Simulation summary

Q: What does r2SCAN+U give for CrVWO$_6$ (space group P$\bar{3}$1c, no. 163)?
A: The local magnetic moment on Cr is 2.41 μB, the local magnetic moment on V is 1.59 μB and the local magnetic moment on W is 0.06 μB.